Computed values

- TaCoAs in P6̄2m: r2SCAN meta-GGA E_above_hull 146 meV/atom, atomization energy per atom 5.48 eV per atom, electronic density of states at the Fermi level N(E_F) 0.70 per eV per atom, unrenormalised electronic heat capacity coefficient 4.95 mJ/(mol K²), ρ 12.58 g/cm³, E_form (SOC) -0.291 eV per atom
- SrCaGa₂Al₂ in P3̄m1: r2SCAN meta-GGA E_above_hull 31 meV/atom, atomization energy per atom 3.24 eV per atom, electronic density of states at the Fermi level N(E_F) 0.29 per eV per atom, unrenormalised electronic heat capacity coefficient 4.08 mJ/(mol K²), ρ 3.54 g/cm³
- WC-type RuB: r2SCAN meta-GGA entropy at 298.15 K 31.58 J/(mol K)
- Y3CrPt12 in P4/mmm: r2SCAN meta-GGA E_above_hull 22 meV/atom, atomization energy per atom 6.11 eV per atom, electronic density of states at the Fermi level N(E_F) 0.84 per eV per atom, unrenormalised electronic heat capacity coefficient 31.7 mJ/(mol K²), ρ 16.6 g/cm³, E_form (SOC) -0.817 eV per atom
- Co₁₇Fe₆₅Nb₁₃Zr₅ glass: r2SCAN meta-GGA (remark: a learned potential made the glass; some cells are partly ordered) S_vib at T = 300 K 3.75 k_B per atom, zero-point vibrational energy (ZPVE) 34.4 meV/atom
- SrZn₂N₂ in P3̄m1: r2SCAN meta-GGA vibrational entropy S_vib at T = 50 K 8.5 J/(mol K), vibrational entropy S_vib at T = 100 K 34.0 J/(mol K), vibrational entropy S_vib at T = 200 K 85.0 J/(mol K), vibrational entropy S_vib at T = 298 K 124.5 J/(mol K), vibrational entropy S_vib at T = 600 K 204.5 J/(mol K), vibrational entropy S_vib at T = 1000 K 267.0 J/(mol K)
- Na₂PuHfS₄ in P2/m: r2SCAN meta-GGA E_above_hull 47 meV/atom, atomization energy per atom 4.73 eV per atom, electronic density of states at the Fermi level N(E_F) 0.30 per eV per atom, unrenormalised electronic heat capacity coefficient 5.68 mJ/(mol K²), ρ 5.74 g/cm³, E_form (SOC) -1.771 eV per atom
- K₂VI₅Br in I4mm: PBEsol+DMFT electronic specific heat coefficient 91.71 mJ/(mol K²)
- Ni₆CuAu in P2/m, 1/1 SL: PBEsol+DMFT electronic specific heat coefficient 139.92 mJ/(mol K²)
- Mo2Ga2C in P63/mmc, -0.8% uniaxial strain along [0001]: PBEsol+DMFT electronic specific heat coefficient 4.885 mJ/(mol K²)
- Ag₂ZnGeTe₄ in I4̄2m: r2SCAN+rVV10 E_above_hull 30 meV/atom, atomization energy per atom 2.91 eV per atom, electronic density of states at the Fermi level N(E_F) 0.03 per eV per atom, unrenormalised electronic heat capacity coefficient 0.56 mJ/(mol K²), ρ 5.97 g/cm³, E_form (SOC) -0.148 eV per atom
- Ta₃Nb₃Pt₂ in R32: PBEsol+DMFT electronic specific heat coefficient 26.032 mJ/(mol K²)
- Eu₂Cu(SO₄)₂(TeO₃)₂ in P1̄: r2SCAN meta-GGA E_above_hull 0.0 meV/atom, atomization energy per atom 4.60 eV per atom, electronic density of states at the Fermi level N(E_F) 0.34 per eV per atom, unrenormalised electronic heat capacity coefficient 16.6 mJ/(mol K²), ρ 5.23 g/cm³, E_form (SOC) -1.818 eV per atom
- GdCuO₂ in P6₃/mmc: r2SCAN meta-GGA heat capacity C_v at 50 K 23.6 J/(mol K), heat capacity C_v at 100 K 44.8 J/(mol K), heat capacity C_v at 200 K 70.0 J/(mol K), heat capacity C_v at 298 K 82.4 J/(mol K), heat capacity C_v at 600 K 94.4 J/(mol K), heat capacity C_v at 1000 K 97.6 J/(mol K)
- Sr4Zn2GaSi5 in P-6m2: r2SCAN meta-GGA E_above_hull 42 meV/atom, atomization energy per atom 3.51 eV per atom, electronic density of states at the Fermi level N(E_F) 0.33 per eV per atom, unrenormalised electronic heat capacity coefficient 9.5 mJ/(mol K²), ρ 4.04 g/cm³
- Ti₂Te in I4/mmm: PBEsol+DMFT electronic specific heat coefficient 6.573 mJ/(mol K²)